Simulation summary

Within DFT (r2SCAN), Ba<sub>6</sub>IrAg<sub>3</sub> (P2<sub>1</sub>/c, no. 14) is found to have a states at the Fermi level per eV per atom of its element (Ba 5d) of 0.63, a states at the Fermi level per eV per atom of its element (Ir 5d) of 0.12 and a states at the Fermi level per eV per atom of its element (Ag 4d) of 0.014.

Ba<sub>2</sub>Au<sub>4</sub>SnSb<sub>3</sub> (P-4m2, no. 115) was studied in r²SCAN+rVV10, where its states at the Fermi level per eV per atom of its element (Ba 5d) equals 0.22, its states at the Fermi level per eV per atom of its element (Au 5d) equals 0.095, its states at the Fermi level per eV per atom of its element (Sn 5s) equals 0.025, its states at the Fermi level per eV per atom of its element (Sn 5p) equals 0.41, its states at the Fermi level per eV per atom of its element (Sb 5s) equals 0.027 and its states at the Fermi level per eV per atom of its element (Sb 5p) equals 0.36.

Y<sub>4</sub>RuZn<sub>3</sub> (P4/mmm, no. 123) was studied in DFT (r2SCAN), where its states at the Fermi level per eV per atom of its element (Y 4d) equals 0.91, its states at the Fermi level per eV per atom of its element (Ru 4d) equals 0.42 and its states at the Fermi level per eV per atom of its element (Zn 3d) equals 0.017.

wurtzite HgSe was studied in r²SCAN+rVV10, where its states at the Fermi level per eV per atom of its element (Hg 5d) equals 0.002 and its states at the Fermi level per eV per atom of its element (Se 4p) equals 0.011.

Mg<sub>2</sub>CuZn<sub>2</sub> (Pmmn, no. 59) was studied in DFT (r2SCAN), where its states at the Fermi level per eV per atom of its element (Cu 3d) equals 0.047 and its states at the Fermi level per eV per atom of its element (Zn 3d) equals 0.004.

Within DFT (r2SCAN), Co<sub>5</sub>Rh (C2/m, no. 12) is found to have a states at the Fermi level per eV per atom of its element (Co 3d) of 0.79 and a states at the Fermi level per eV per atom of its element (Rh 4d) of 0.64.

Within DFT (r2SCAN), La<sub>2</sub>Cu<sub>3</sub>Al (P6<sub>3</sub>/mmc, no. 194) is found to have a states at the Fermi level per eV per atom of its element (La 5d) of 0.61, a states at the Fermi level per eV per atom of its element (La 4f) of 0.094, a states at the Fermi level per eV per atom of its element (Cu 3d) of 0.077 and a states at the Fermi level per eV per atom of its element (Al 3p) of 0.28.

ScWMo (Imma, no. 74) was studied in DFT (r2SCAN), where its states at the Fermi level per eV per atom of its element (Sc 3d) equals 1.08, its states at the Fermi level per eV per atom of its element (W 5d) equals 0.77 and its states at the Fermi level per eV per atom of its element (Mo 4d) equals 0.80.

CaLa<sub>3</sub>C (P2<sub>1</sub>/c, no. 14) was studied in DFT (r2SCAN), where its states at the Fermi level per eV per atom of its element (Ca 3d) equals 0.38, its states at the Fermi level per eV per atom of its element (La 5d) equals 0.64, its states at the Fermi level per eV per atom of its element (La 4f) equals 0.060 and its states at the Fermi level per eV per atom of its element (C 2p) equals 0.17.

YFe4Ge2 (P42/mnm) was studied in DFT (r2SCAN), where its states at the Fermi level per eV per atom of its element (Y 4d) equals 0.37, its states at the Fermi level per eV per atom of its element (Fe 3d) equals 0.56, its states at the Fermi level per eV per atom of its element (Ge 4s) equals 0.021 and its states at the Fermi level per eV per atom of its element (Ge 4p) equals 0.33.

Within DFT (r2SCAN), Pd<sub>8</sub>CuAl<sub>2</sub> (C2/m, no. 12) is found to have a states at the Fermi level per eV per atom of its element (Pd 4d) of 0.33, a states at the Fermi level per eV per atom of its element (Cu 3d) of 0.15 and a states at the Fermi level per eV per atom of its element (Al 3p) of 0.29.

Within DFT (r2SCAN), YNi12B6 (R-3m) is found to have a states at the Fermi level per eV per atom of its element (Y 4d) of 0.39, a states at the Fermi level per eV per atom of its element (Ni 3d) of 0.51 and a states at the Fermi level per eV per atom of its element (B 2p) of 0.27.

Within DFT (r2SCAN), ScHf<sub>3</sub>Fe<sub>8</sub> (R3m, no. 160) is found to have a states at the Fermi level per eV per atom of its element (Sc 3d) of 0.31, a states at the Fermi level per eV per atom of its element (Hf 5d) of 0.47 and a states at the Fermi level per eV per atom of its element (Fe 3d) of 0.37.

Within DFT (r2SCAN), Au<sub>2</sub>RhIn (I-4m2, no. 119) is found to have a states at the Fermi level per eV per atom of its element (Au 5d) of 0.078, a states at the Fermi level per eV per atom of its element (Rh 4d) of 0.53, a states at the Fermi level per eV per atom of its element (In 5s) of 0.059 and a states at the Fermi level per eV per atom of its element (In 5p) of 0.25.

Within DFT (r2SCAN), ZrCrP (P4/nmm, no. 129) is found to have a states at the Fermi level per eV per atom of its element (Zr 4d) of 0.63, a states at the Fermi level per eV per atom of its element (Cr 3d) of 0.57 and a states at the Fermi level per eV per atom of its element (P 3p) of 0.097.

Within DFT (r2SCAN), AgZn6Al (P4/mmm) is found to have a states at the Fermi level per eV per atom of its element (Ag 4d) of 0.046, a states at the Fermi level per eV per atom of its element (Zn 3d) of 0.010 and a states at the Fermi level per eV per atom of its element (Al 3p) of 0.39.

GeAsTe<sub>3</sub> (P2<sub>1</sub>/m, no. 11) was studied in r²SCAN+rVV10, where its states at the Fermi level per eV per atom of its element (Ge 4s) equals 0.23, its states at the Fermi level per eV per atom of its element (Ge 4p) equals 0.072, its states at the Fermi level per eV per atom of its element (As 4s) equals 0.069, its states at the Fermi level per eV per atom of its element (As 4p) equals 0.10, its states at the Fermi level per eV per atom of its element (Te 5s) equals 0.007 and its states at the Fermi level per eV per atom of its element (Te 5p) equals 0.40.

Within DFT (r2SCAN), K<sub>3</sub>U<sub>2</sub>TiS<sub>6</sub> (C2/m, no. 12) is found to have a states at the Fermi level per eV per atom of its element (U 6d) of 0.16, a states at the Fermi level per eV per atom of its element (U 5f) of 0.69, a states at the Fermi level per eV per atom of its element (Ti 3d) of 0.96 and a states at the Fermi level per eV per atom of its element (S 3p) of 0.049.

Within DFT (r2SCAN), LaCuAu4Ga2 (R-3m) is found to have a states at the Fermi level per eV per atom of its element (La 5d) of 0.54, a states at the Fermi level per eV per atom of its element (La 4f) of 0.082, a states at the Fermi level per eV per atom of its element (Cu 3d) of 0.097, a states at the Fermi level per eV per atom of its element (Au 5d) of 0.092, a states at the Fermi level per eV per atom of its element (Ga 4s) of 0.091 and a states at the Fermi level per eV per atom of its element (Ga 4p) of 0.46.

Within DFT (r2SCAN), FeCo<sub>8</sub>Ir<sub>2</sub> (C2/m, no. 12) is found to have a states at the Fermi level per eV per atom of its element (Fe 3d) of 0.47, a states at the Fermi level per eV per atom of its element (Co 3d) of 0.71 and a states at the Fermi level per eV per atom of its element (Ir 5d) of 0.68.

Within DFT (r2SCAN), Ba<sub>2</sub>Cu<sub>6</sub>As<sub>5</sub> (I4/mmm, no. 139) is found to have a states at the Fermi level per eV per atom of its element (Ba 5d) of 0.25, a states at the Fermi level per eV per atom of its element (Cu 3d) of 0.23, a states at the Fermi level per eV per atom of its element (As 4s) of 0.019 and a states at the Fermi level per eV per atom of its element (As 4p) of 0.65.

TaPdSe<sub>5</sub> (Cmcm, no. 63) was studied in r²SCAN+rVV10, where its states at the Fermi level per eV per atom of its element (Pd 4d) equals 0.12, its states at the Fermi level per eV per atom of its element (Ta 5d) equals 0.077 and its states at the Fermi level per eV per atom of its element (Se 4p) equals 0.24.

Within DFT (r2SCAN), CaMg<sub>2</sub>Sn<sub>3</sub> (Cmmm, no. 65) is found to have a states at the Fermi level per eV per atom of its element (Ca 3d) of 0.35, a states at the Fermi level per eV per atom of its element (Sn 5s) of 0.065 and a states at the Fermi level per eV per atom of its element (Sn 5p) of 0.43.

Within DFT (r2SCAN), LaPt<sub>2</sub>Al<sub>3</sub> (P6/mmm, no. 191) is found to have a states at the Fermi level per eV per atom of its element (La 5d) of 0.70, a states at the Fermi level per eV per atom of its element (La 4f) of 0.089, a states at the Fermi level per eV per atom of its element (Pt 5d) of 0.29 and a states at the Fermi level per eV per atom of its element (Al 3p) of 0.43.

Within DFT (r2SCAN), Zr<sub>5</sub>Zn<sub>4</sub>Si<sub>4</sub> (I4/m, no. 87) is found to have a states at the Fermi level per eV per atom of its element (Zr 4d) of 0.65, a states at the Fermi level per eV per atom of its element (Zn 3d) of 0.009 and a states at the Fermi level per eV per atom of its element (Si 3p) of 0.11.

Within DFT (r2SCAN), Na<sub>2</sub>RuNbO<sub>6</sub> (P2<sub>1</sub>/c, no. 14) is found to have a states at the Fermi level per eV per atom of its element (Ru 4d) of 0.11, a states at the Fermi level per eV per atom of its element (Nb 4d) of 0.010 and a states at the Fermi level per eV per atom of its element (O 2p) of 0.025.

Ir<sub>3</sub>Au<sub>2</sub>In<sub>8</sub> (Cmmm, no. 65) was studied in DFT (r2SCAN), where its states at the Fermi level per eV per atom of its element (Ir 5d) equals 0.37, its states at the Fermi level per eV per atom of its element (Au 5d) equals 0.079, its states at the Fermi level per eV per atom of its element (In 5s) equals 0.069 and its states at the Fermi level per eV per atom of its element (In 5p) equals 0.21.

Within DFT (r2SCAN), Ta<sub>6</sub>NbCo<sub>6</sub> (R-3m, no. 166) is found to have a states at the Fermi level per eV per atom of its element (Ta 5d) of 0.84, a states at the Fermi level per eV per atom of its element (Nb 4d) of 0.49 and a states at the Fermi level per eV per atom of its element (Co 3d) of 0.87.

Within DFT (r2SCAN), ZrIrCu2 (I4/mmm) is found to have a states at the Fermi level per eV per atom of its element (Zr 4d) of 0.44, a states at the Fermi level per eV per atom of its element (Ir 5d) of 0.20 and a states at the Fermi level per eV per atom of its element (Cu 3d) of 0.084.

Within DFT (r2SCAN), FeRu<sub>5</sub>Al<sub>4</sub> (P4/mmm, no. 123) is found to have a states at the Fermi level per eV per atom of its element (Fe 3d) of 0.40, a states at the Fermi level per eV per atom of its element (Ru 4d) of 1.26 and a states at the Fermi level per eV per atom of its element (Al 3p) of 0.15.

TmRu<sub>2</sub>Si<sub>2</sub> (I4/mmm, no. 139) was studied in DFT (r2SCAN), where its states at the Fermi level per eV per atom of its element (Tm 5d) equals 0.54, its states at the Fermi level per eV per atom of its element (Ru 4d) equals 0.49 and its states at the Fermi level per eV per atom of its element (Si 3p) equals 0.17.

LaCuAu2 (C2/c) was studied in DFT (r2SCAN), where its states at the Fermi level per eV per atom of its element (La 5d) equals 1.01, its states at the Fermi level per eV per atom of its element (La 4f) equals 0.11, its states at the Fermi level per eV per atom of its element (Cu 3d) equals 0.12 and its states at the Fermi level per eV per atom of its element (Au 5d) equals 0.063.